| Compound | Space group | System | Theory | Remark | Result | expt. |
|---|---|---|---|---|---|---|
| (100) rutile nickel(II) fluoride surface | - | top layer F, then Ni | r2SCAN+U | - | Δz of surface F (positive away from the slab center) 0.03 angstrom | - |
| As3Ga3NSb | #25 | lattice fixed to that of Ga3AlNAs3 | PET-OMat-S (machine-learned potential) | - | lowest optical phonon frequency at Γ (imaginary shown as negative) -51.51 cm-1 | - |
| GdPtAl4Ge2 | R-3m | - | hybrid DFT (HSE06) | - | calculated band gap 0.00 eV | - |
| Ge2MnSe4 | #12 | - | r2SCAN+U+rVV10 | - | theoretical density 4.71 g/cc; formation energy with respect to competing phases 33 meV per atom | - |
| Ca5MgSe6 | #12 | at 300 kelvin | r2SCAN+rVV10 | - | phonon thermal conductivity 6.5 W m⁻¹ K⁻¹; lattice thermal conductivity without isotope scattering 6.8 W m⁻¹ K⁻¹; κph with boundary scattering for 100 nm grains 4.1 W m⁻¹ K⁻¹; thermal diffusivity α (lattice only) 4.1 mm²/s; CV 1.58 MJ/(m³ K); mode-heat-capacity-weighted average anharmonic linewidth as a percentage of frequency 1.8 | - |
| Fe3V | #221 | - | SevenNet-0 (machine-learned potential) | - | formation energy from the elements -0.13 eV/atom | - |
| K2Sn2O5 | C2/m | - | DFT-PBEsol | - | electron band mass 0.33 mₑ | - |
| Ba2GdInSe5 | #36 | - | vdW-DF3-opt2 | in its own antiferromagnetic order | magnetization M 0.00 μB per atom | - |
| ordered La3AsTe0.5S1.5 | #12 | - | r2SCAN+rVV10 | - | spectral width of the indefinite-permittivity range 0.00 eV; mean interband ε″ (800–2500 nm) 8.8 | - |
| CoGa2S4 | I-42m | - | DFT (r2SCAN) | - | per-atom electron population of the occupied Co(3d) states 7.4; barycentre of the filled part of the Co 3d band referenced to the valence band edge Ev -2.29 eV; per-atom electron population of the occupied Ga(4s) states 1.0; barycentre of the filled part of the Ga 4s band referenced to the valence band edge Ev -7.84 eV; per-atom electron population of the occupied Ga(4p) states 1.7; per-atom electron population of the occupied S(3p) states 4.7 | - |
| AgCuO4Sb | #74 | - | r2SCAN + spin-orbit coupling | - | μ₀M_spin 0.13 T | - |
| AsPdS | #198 | P_{S} center, 1 of 8 replaced | hybrid DFT (HSE06) | - | substitutional energy 0.12 eV | - |
| AsAuO4 | #9 | - | r2SCAN+rVV10 | - | mean Bader atomic volume of gold 18.0 Å3; mean Bader atomic volume of arsenic 8.4 Å3; mean Bader atomic volume of oxygen 15.3 Å3 | - |
| Bi3O14Ru4Y | #166 | - | DFT (r2SCAN) | - | principal component of the electric field gradient at the yttrium site -16.5 ×10²¹ V/m²; yttrium electric field gradient (EFG) asymmetry parameter 0.15; principal component of the electric field gradient at the bismuth site -10.1 ×10²¹ V/m²; bismuth electric field gradient (EFG) asymmetry parameter 0.71; unsigned quadrupole coupling constant (QCC) of Bi 104 MHz; max. NQR freq. (Bi) 16.5 MHz | - |
| In6LaPt4 | #121 | - | DFT (r2SCAN) | - | unscreened intraband plasma energy 2.74 eV; minimum unscreened plasma energy over polarizations 2.19 eV; lowest plasmon excitation energy 11.90 eV; αs (opaque sample) 48 %; T_vis of a 10 nm film 15 %; spectral width of the indefinite-permittivity range 0.03 eV | - |
| BaGe2Mg | #62 | - | DFT (r2SCAN) | - | N(EF) 0.17 per eV per atom | - |
| (010) barium gallate surface | #33 | - | DFT (r2SCAN) | - | surface formation energy 0.89 J/m² | - |
| CoGeNb | #186 | - | SevenNet-l3i5 (machine-learned potential) | without LO-TO splitting | highest Γ-point phonon frequency 263 cm-1 | - |
| Ga4Nb3Ti | #31 | - | DFT (r2SCAN) | - | reflectance at 450 nm 51 %; reflectance at 550 nm 54 %; reflectance at 633 nm 56 %; reflectance at 650 nm 56 % | - |
| As3Ca5O14 | #176 | - | DFT (r2SCAN) | - | N(EF) 0.050 per eV per atom | - |
| BaGeZn | #194 | biaxial ε∥ = +0.8%, (0001) plane | HSEsol | - | lowest optical phonon frequency at Γ (imaginary shown as negative) 67.15 cm-1 | - |
| barium metatantalate | #51 | - | hybrid DFT (HSE06) | - | calculated minimum vertical gap between the valence and conduction bands 4.65 eV; calculated band gap with SOC 4.03 eV; calculated minimum direct band gap with spin-orbit coupling 4.59 eV | BaTa2O6 (orthorhombic): band gap 4.1 eV; BaTa2O6 (tetragonal, P4/mbm): band gap 3.8 eV |
| Co2RhSe4 | #2 | - | DFT (r2SCAN) | - | mean net atomic charge of Co from Bader analysis 0.59 e; mean net atomic charge of Rh from Bader analysis 0.30 e; mean net atomic charge of Se from Bader analysis -0.37 e | - |
| Sr2GaGeAs | P21/m | - | r2SCAN+rVV10 | - | second-order elastic constant C11 59.3 GPa; second-order elastic constant C12 19.0 GPa; second-order elastic constant C13 25.4 GPa; second-order elastic constant C22 100 GPa; second-order elastic constant C23 18.9 GPa; second-order elastic constant C33 59.7 GPa | - |